DFT results

Ca3InP3 (Pnma), interstitial P / r2SCAN with HSE06 band edges (remark: further charges may be stable) / unpaired electrons (charge +3): 0.00 / unpaired electrons (charge +2): 1 / unpaired electrons (charge +1): 0.00 / unpaired electrons (charge 0): 1 / unpaired electrons (charge -1): 0.00
LaY7O12 (C2/c), Y on La's site / r2SCAN with HSE06 band edges (remark: Its formation energy is below zero at every Fermi level, so either the crystal takes up this defect in bulk, or a competing phase that would limit it isn't listed) / unpaired electrons (charge 0): 0.00 / unpaired electrons (charge -1): 1
Ca3AsN (Pnma, No. 62), O-for-As substitution (O_As) / r2SCAN with HSE06 band edges / unpaired electrons (charge +1): 0.00 / unpaired electrons (charge 0): 1 / unpaired electrons (charge -1): 0.00
RbSbS2 (P-1, No. 2), N-for-S substitution (N_S), site 2i at 0.29 0.38 0.62 / r2SCAN+rVV10 with HSE06 band edges / unpaired electrons (charge +2): 1 / unpaired electrons (charge +1): 0.00 / unpaired electrons (charge 0): 1 / unpaired electrons (charge -1): 0.00
Y3IrO6 (R-3, No. 148), vacant Y site (Va_Y) / r2SCAN with HSE06 band edges (remark: further charges may be stable) / unpaired electrons (charge -1): 2 / unpaired electrons (charge -2): 1 / unpaired electrons (charge -3): 0.00
Ag2HfF6 (P-62m, No. 189), Ta-for-Hf substitution (Ta_Hf) / r2SCAN with HSE06 band edges (remark: further charges may be stable) / unpaired electrons (charge +1): 0.00 / unpaired electrons (charge 0): 1
Si2Se (Cmcm), Se vacancy / r2SCAN+rVV10 with HSE06 band edges / unpaired electrons (charge 0): 0.00 / unpaired electrons (charge -1): 1
Ga4TiO8 (C2/m), N on O's site, site 4i at 0.35 0 0.54 / r2SCAN with HSE06 band edges / unpaired electrons (charge +1): 2 / unpaired electrons (charge 0): 1 / unpaired electrons (charge -1): 0.00
C16H12N2O8 (P-1, No. 2), vacant N site (Va_N), site 2i at 0.23 0.19 0.63 / r2SCAN+rVV10 with HSE06 band edges / unpaired electrons (charge 0): 1 / unpaired electrons (charge -1): 0.00
petedunnite (CaZnSi2O6) (C2/c, No. 15), La-for-Ca substitution (La_Ca) / r2SCAN with HSE06 band edges (remark: further charges may be stable) / unpaired electrons (charge +1): 0.00 / unpaired electrons (charge 0): 1
double perovskite Ba2YSbO6, vacant Ba site (Va_Ba) / r2SCAN with HSE06 band edges (remark: further charges may be stable) / unpaired electrons (charge -1): 1 / unpaired electrons (charge -2): 0.00
Ba4TiSb4 (P42/nmc, No. 137), K-for-Ba substitution (K_Ba) / r2SCAN+rVV10 with HSE06 band edges / unpaired electrons (charge 0): 1 / unpaired electrons (charge -1): 0.00
RbZn2(HPO4)(PO4) (P-1, No. 2), Li-for-Zn substitution (Li_Zn), site 2i at 0.31 0.39 0.89 / r2SCAN with HSE06 band edges (remark: further charges may be stable) / unpaired electrons (charge 0): 1 / unpaired electrons (charge -1): 0.00
Al17O21N3 (P1, No. 1), C-for-N substitution (C_N), site 1a at 0.48 0.24 0.51 / r2SCAN with HSE06 band edges / unpaired electrons (charge +3): 0.00 / unpaired electrons (charge +2): 1 / unpaired electrons (charge +1): 0.00 / unpaired electrons (charge 0): 1 / unpaired electrons (charge -1): 0.00
CsTbZnSe3 (Cmcm, No. 63), Fe-for-Zn substitution (Fe_Zn) / r2SCAN+rVV10 with HSE06 band edges / unpaired electrons (charge +1): 5 / unpaired electrons (charge 0): 4 / unpaired electrons (charge -1): 3
Y2SiO5 (P21/c, No. 14), vacant Y site (Va_Y), site 4e at 0.03 0.13 0.23 / r2SCAN with HSE06 band edges / unpaired electrons (charge -2): 1 / unpaired electrons (charge -3): 0.00
BaSbO2Cl (Cmcm, No. 63), Sn-for-Sb substitution (Sn_Sb) / r2SCAN with HSE06 band edges / unpaired electrons (charge +1): 0.00 / unpaired electrons (charge 0): 1 / unpaired electrons (charge -1): 0.00
Ba4Ga2O7 (P21/c, No. 14), K-for-Ba substitution (K_Ba), site 4e at 0.25 0.55 0.79 / r2SCAN with HSE06 band edges / unpaired electrons (charge 0): 1 / unpaired electrons (charge -1): 0.00
Li3NbO4 (I-43m, No. 217), vacant Li site (Va_Li) / r2SCAN with HSE06 band edges / unpaired electrons (charge +2): 1 / unpaired electrons (charge +1): 0.00 / unpaired electrons (charge 0): 1 / unpaired electrons (charge -1): 0.00
Ca3Al2P4 (C2/c), P vacancy, site 8f at 0.16 0.09 0.94 / r2SCAN with HSE06 band edges / unpaired electrons (charge +3): 0.00 / unpaired electrons (charge +2): 1 / unpaired electrons (charge +1): 0.00 / unpaired electrons (charge 0): 1 / unpaired electrons (charge -1): 0.00
Ag2MgGeS4 (I-4, No. 82), Al-for-Mg substitution (Al_Mg) / r2SCAN with HSE06 band edges / unpaired electrons (charge +1): 0.00 / unpaired electrons (charge 0): 1 / unpaired electrons (charge -1): 0.00
Sn(SeO3)2 (P21/c, No. 14), F-for-O substitution (F_O), site 4e at 0.28 0.16 0.2 / r2SCAN with HSE06 band edges / unpaired electrons (charge +1): 0.00 / unpaired electrons (charge 0): 1 / unpaired electrons (charge -1): 0.00
Mg2ZnS3 (Cc), N on S's site, site 4a at 0.38 0.24 0.62 / r2SCAN with HSE06 band edges (remark: further charges may be stable) / unpaired electrons (charge +3): 0.00 / unpaired electrons (charge +2): 1 / unpaired electrons (charge 0): 1 / unpaired electrons (charge -1): 0.00
BaMg3TiN4 (Cm, No. 8), Ti on the Mg site (Ti_Mg), site 2a at 0.65 0 0.83 / r2SCAN with HSE06 band edges / unpaired electrons (charge +2): 0.00 / unpaired electrons (charge +1): 1 / unpaired electrons (charge 0): 2